Computed values

When a (101̄0)-oriented MoHfP surface [P6̄2m, No. 189] (Hf-terminated, with P beneath) is calculated with r2SCAN, the surface energy σ is 2.4 J/m2.

We ran HSE06 on the (101) surface of HfTi2Pt4Sb4 [I-42m] (ending in Pt over Sb, from the bulk band edges) and found that its surface ionisation energy is 5.0 eV.

When YSeF (yttrium fluoroselenide) [P4/nmm, No. 129] is calculated with r2SCAN + SOC, the energy separation of the spin-split valence bands is 0.00 meV, the linear-in-k valence-band spin-splitting parameter is 0.00 eV Å, the CB spin splitting is 0.00 meV and the conduction-band spin-splitting constant α is 0.00 eV Å.

We ran r2SCAN+U on NiTa2Te2O10 [P-1] and found that its one-dimensional r.m.s. amplitude of vibration of nickel atoms at 0 K is 0.041 Å, its one-dimensional r.m.s. amplitude of vibration of tantalum atoms at 0 K is 0.028 Å, its one-dimensional r.m.s. amplitude of vibration of tellurium atoms at 0 K is 0.033 Å and its one-dimensional r.m.s. amplitude of vibration of oxygen atoms at 0 K is 0.056 Å.